cubic Ru$_{2}$Si [Fm$\bar{3}$m, cubic]; PBEsol+DMFT; electronic heat capacity coefficient γ 9.573 mJ/(mol K²)
LaPd6Al [P4/mmm]; r2SCAN; energy above hull 43 meV/atom; cohesive energy 4.71 eV/atom; states at Fermi level 0.39 per eV per atom; unenhanced Sommerfeld coefficient 7.36 mJ/(mol K²); density 10.07 g/cm³
YAu4In [Cmmm]; r2SCAN; energy above hull 33 meV/atom; cohesive energy 3.93 eV/atom; states at Fermi level 0.36 per eV per atom; unenhanced Sommerfeld coefficient 5.10 mJ/(mol K²); density 13.89 g/cm³; formation energy with spin-orbit coupling -0.569 eV/atom
cubic Ti$_{2}$C; r2SCAN; heat capacity at constant pressure at 300 K 57.6 J/(mol K); specific heat at 300 K 0.534 J/(g K); electrons part of heat capacity 0.9 J/(mol K)
V2N [P42/mnm]; PBEsol+DMFT; electronic heat capacity coefficient γ 9.432 mJ/(mol K²)
monoclinic Pt$_{6}$W$_{3}$Cr$_{2}$V [C2/m, monoclinic]; PBEsol+DMFT; electronic heat capacity coefficient γ 80.45 mJ/(mol K²)
trigonal PtRh$_{2}$Mn$_{3}$ [P$\bar{3}$m1, trigonal]; r2SCAN; energy above hull 9 meV/atom; cohesive energy 4.91 eV/atom; states at Fermi level 0.29 per eV per atom; unenhanced Sommerfeld coefficient 4.08 mJ/(mol K²); density 10.92 g/cm³; formation energy with spin-orbit coupling -0.527 eV/atom
triclinic MnGeO [P1, triclinic]; r2SCAN; energy above hull 285 meV/atom; cohesive energy 4.31 eV/atom; states at Fermi level 0.27 per eV per atom; unenhanced Sommerfeld coefficient 1.92 mJ/(mol K²); density 5.37 g/cm³
cubic Co$_{4}$IrTa [F$\bar{4}$3m, cubic], -1.5% isotropic strain within the (001) plane; PBEsol+DMFT; electronic heat capacity coefficient γ 69.48 mJ/(mol K²)
monoclinic Cu$_{2}$NiSc$_{8}$ [C2/m, monoclinic]; r2SCAN; energy above hull 19 meV/atom; cohesive energy 4.25 eV/atom; states at Fermi level 0.57 per eV per atom; unenhanced Sommerfeld coefficient 14.6 mJ/(mol K²); density 4.10 g/cm³
rhombohedral Ir$_{3}$FeZr$_{2}$ [R$\bar{3}$m, rhombohedral]; r2SCAN; energy above hull 18 meV/atom; cohesive energy 6.98 eV/atom; states at Fermi level 0.71 per eV per atom; unenhanced Sommerfeld coefficient 9.96 mJ/(mol K²); density 13.81 g/cm³; formation energy with spin-orbit coupling -0.750 eV/atom
Hf5Sn3Ge [P63/mcm]; r2SCAN; energy above hull 0.0 meV/atom; cohesive energy 5.63 eV/atom; states at Fermi level 0.41 per eV per atom; unenhanced Sommerfeld coefficient 8.64 mJ/(mol K²); density 11.78 g/cm³; formation energy with spin-orbit coupling -0.583 eV/atom
tetragonal Ir$_{3}$Ti$_{2}$Y [P4/mmm, tetragonal]; r2SCAN; energy above hull 33 meV/atom; cohesive energy 6.75 eV/atom; states at Fermi level 0.24 per eV per atom; unenhanced Sommerfeld coefficient 3.36 mJ/(mol K²); density 12.77 g/cm³; formation energy with spin-orbit coupling -0.928 eV/atom
monoclinic Zn$_{2}$MgTe$_{3}$ [Cc, monoclinic]; r2SCAN+rVV10; vibrational entropy (50 K) 40.2 J/(mol K); vibrational entropy (100 K) 98.4 J/(mol K); vibrational entropy (200 K) 183.6 J/(mol K); vibrational entropy (298 K) 239.4 J/(mol K); vibrational entropy (600 K) 341.4 J/(mol K); vibrational entropy (1000 K) 417.0 J/(mol K)
fluorite-type NiSi$_{2}$; PBEsol+DMFT; electronic heat capacity coefficient γ 2.106 mJ/(mol K²)
orthorhombic Ga$_{2}$Sc$_{5}$Sb$_{2}$ [Cmce, orthorhombic]; r2SCAN; energy above hull 0.0 meV/atom; cohesive energy 4.34 eV/atom; states at Fermi level 0.40 per eV per atom; unenhanced Sommerfeld coefficient 8.37 mJ/(mol K²); density 5.05 g/cm³; formation energy with spin-orbit coupling -0.903 eV/atom
monoclinic PaNa$_{5}$S$_{5}$ [C2/m, monoclinic]; r2SCAN; vibrational entropy (50 K) 32 J/(mol K); vibrational entropy (100 K) 114 J/(mol K); vibrational entropy (200 K) 257 J/(mol K); vibrational entropy (298 K) 355 J/(mol K); vibrational entropy (600 K) 540 J/(mol K); vibrational entropy (1000 K) 679 J/(mol K)
Cr2CoNi [Pmmm]; r2SCAN; energy above hull 135 meV/atom; cohesive energy 3.97 eV/atom; states at Fermi level 0.99 per eV per atom; unenhanced Sommerfeld coefficient 9.32 mJ/(mol K²); density 7.84 g/cm³
orthorhombic Al$_{4}$GaY [Immm, orthorhombic]; r2SCAN; energy above hull 137 meV/atom; cohesive energy 3.77 eV/atom; states at Fermi level 0.37 per eV per atom; unenhanced Sommerfeld coefficient 5.28 mJ/(mol K²); density 3.90 g/cm³
orthorhombic AuSc$_{2}$ [Pnma, orthorhombic]; r2SCAN; energy above hull 0.0 meV/atom; cohesive energy 4.54 eV/atom; states at Fermi level 0.57 per eV per atom; unenhanced Sommerfeld coefficient 4.02 mJ/(mol K²); density 7.47 g/cm³; formation energy with spin-orbit coupling -0.758 eV/atom
orthorhombic In$_{2}$Cu$_{3}$Ni$_{3}$ [Pmmm, orthorhombic]; r2SCAN; energy above hull 73 meV/atom; cohesive energy 3.84 eV/atom; states at Fermi level 0.34 per eV per atom; unenhanced Sommerfeld coefficient 6.32 mJ/(mol K²); density 9.44 g/cm³
triclinic AgCuPd$_{4}$ [P$\bar{1}$, triclinic]; PBEsol+DMFT; electronic heat capacity coefficient γ 12.888 mJ/(mol K²)
monoclinic VSr$_{2}$O$_{4}$F [P2$_{1}$/c, monoclinic]; PET-MAD, harmonic, at constant volume, on a structure that the potential relaxed and DFT didn't; harmonic heat capacity at 298 K by a learned potential 159.2 J/(mol K)
monoclinic AuPd$_{5}$Sc$_{4}$ [C2/m, monoclinic]; r2SCAN; energy above hull 46 meV/atom; cohesive energy 4.87 eV/atom; states at Fermi level 0.61 per eV per atom; unenhanced Sommerfeld coefficient 14.3 mJ/(mol K²); density 8.69 g/cm³; formation energy with spin-orbit coupling -0.868 eV/atom